First-principles data

When trigonal Ti₄Ge₂N₇ (P3̄m1) is calculated with r2SCAN, the contrast of the reflectance between polarisations at 555 nm is 0 points.